DFT results

[r²SCAN+rVV10] Im-3m Ta(110) on Fm-3m CaF2(111): shortest distance across the interface = 2.08 angstrom, interface dipole Δ = 1.82 eV
[r²SCAN+U] Mg₃MnO₂(BO₃)₂ in C2/m, T = 600 K: Λ_median of heat-carrying phonons = 14 nm, median group velocity of heat-carrying phonons = 4.4 km/s, median relaxation time of heat-carrying phonons = 3.0 ps
[r²SCAN] V₄ZnGa₃ in Pmna: volume per atom = 13.9 A^3/atom
[r²SCAN] La2MnPd3Ge4 in P-4m2: highest spin moment in any atom-centred sphere = 3.88 μB
[PBEsol] YHf₅N₆ (010) surface in C2/m, film thickness 4.8 Å: work function φ = 3.71 eV
[r²SCAN+rVV10] C₆H₅AgN₂O₂S in P2₁2₁2₁: shortest C–H bond length = 1.08 angstrom, shortest C–O bond length = 1.25 angstrom, shortest C–N bond length = 1.33 angstrom, shortest C–S bond length = 1.75 angstrom, shortest Ag–N bond length = 2.26 angstrom
[r²SCAN+U] Na₂CePuBr₈ in P2/m: electron density-of-states effective mass = 17 m_0, effective density of states at the conduction band edge at 300 K = 1.7e+21 cm⁻³, splitting between the lowest CB and the next like-spin CB = 0.20 eV, effective hole mass for density of states calculations = 20 m_0, VB effective density of states at 300 K = 2.2e+21 cm⁻³, energy separation to the next valence band of the same spin = 0.11 eV
[r²SCAN] SrPd₂P in Pnma: average partial charge on strontium by Bader partitioning = 1.37 e, average partial charge on palladium by Bader partitioning = -0.38 e, average partial charge on phosphorus by Bader partitioning = -0.60 e
[r²SCAN] Sr2Ca6Ir in Fm-3m: electric field gradient Vzz at Sr = 0.00 ×10²¹ V/m², electric field gradient Vzz at Ca = -2.32 ×10²¹ V/m², η of the EFG at Ca = 0.00, Ca quadrupolar coupling constant CQ (absolute value) = 2.29 MHz, position of the highest-frequency peak in the calcium NQR spectrum = 0.490 MHz, electric field gradient Vzz at Ir = 0.00 ×10²¹ V/m²
[r²SCAN+rVV10] BaZnMnSe₃ in Cmcm: electron band mass = 0.57 m_0
[r²SCAN] LaPd4S2 in P42/mnm: real part of the dielectric constant at a wavelength of 633 nm = 6.3, ε2 at 633 nm = 21
[r²SCAN+rVV10] alpha-As₂Te₃: C44 = 35.8 GPa, C55 = 15.9 GPa, C66 = 10.5 GPa, C15 = -6.0 GPa, C25 = 8.5 GPa, C35 = -2.2 GPa
[r²SCAN+rVV10] SrY₂Te₄ in Cmcm: B/G = 2.08, vl = 3.71 km/s, vt = 2.01 km/s, mean sound velocity vm = 2.24 km/s, θ_Debye = 206 K, glass limit of κ_lat = 0.41 W m-1 K-1
[r²SCAN] ScTiIr in Pnma: wavelength at the reflectance minimum = 530 nm, reflectivity at the dip wavelength = 41 %
[r²SCAN] Mg₈Pt₄B in Fd3̄m: occupation n_5d per Pt atom = 9.3, occupied Pt 5d band center relative to the Fermi level = -3.75 eV, occupation n_2p per B atom = 2.9, occupied B 2p band center relative to the Fermi level = -4.79 eV
[r²SCAN] Ni₃CoSe₄ in P4̄3m: Js = 0.12 T, spin polarization at EF = 56 %
[r²SCAN+U] NiₓMg₁₋ₓMoO₄ (x = 0.125) in P2/c, random substitutional alloy: enthalpy of mixing = 0.4 meV atom⁻¹, regular-solution interaction parameter = 0.020 eV per shared site, net spin magnetic moment per atom = 0.00 Bohr magnetons per atom, crystal density = 4.81 g cm⁻³, (V − V_Vegard)/V_Vegard = 0.0 %
[HSE06] scheelite-type SrWO₄, La incorporated on the Sr sublattice (remark: further charges may be stable): ε(+1/0) − Ev = 5.20 eV, donor ionization energy (+1/0) = 0.85 eV
[r²SCAN] TlPt₂Se₃ in P3̄m1, Se 3d core electrons, reference: 2H-NbSe2, in space group 194: binding energy relative to the valence band maximum = 54.01 eV, XPS binding energy shift = 0.91 eV, core-level shift excluding final-state screening = 0.79 eV, final-state contribution to the core-level shift = 0.11 eV
[r²SCAN] Pb on In₂AsP(110): interfacial energy = 0.55 J/m2
[HSE06] Ta₅Mo₂, thin (0001)-oriented layer, ~13 Å thick ({111} of the parent cubic lattice), outermost Ta replaced by W: work function φ = 4.07 eV
[r²SCAN+U] BeMnPaO₅ in C2/c: average Bader volume per Be atom = 1.4 Å^3, average Bader volume per Mn atom = 8.8 Å^3, average Bader volume per Pa atom = 15.2 Å^3, average Bader volume per O atom = 12.6 Å^3
[r²SCAN] In7IrTaO8 in F-43m: E above hull = 58 meV atom⁻¹, cohesive energy (E_coh) = 4.87 eV/atom, crystal density = 7.81 g cm⁻³, formation energy with SOC = -1.656 eV/atom
[HSE06 + spin-orbit coupling] InₓGa₁₋ₓAs (x = 0.8125)–Al₀.₉₃₇₅Ga₀.₀₆₂₅As₀.₃₇₅Sb₀.₆₂₅ heterointerface, (001) orientation, at the in-plane lattice constant of InP: conduction band offset of Al₀.₉₃₇₅Ga₀.₀₆₂₅As₀.₃₇₅Sb₀.₆₂₅ with respect to In₀.₈₁₂₅Ga₀.₁₈₇₅As = 1.054 eV, valence band offset of In₀.₈₁₂₅Ga₀.₁₈₇₅As with respect to Al₀.₉₃₇₅Ga₀.₀₆₂₅As₀.₃₇₅Sb₀.₆₂₅ = -0.063 eV, calculated band gap Eg of In₀.₈₁₂₅Ga₀.₁₈₇₅As = 0.421 eV, calculated band gap Eg of Al₀.₉₃₇₅Ga₀.₀₆₂₅As₀.₃₇₅Sb₀.₆₂₅ = 1.412 eV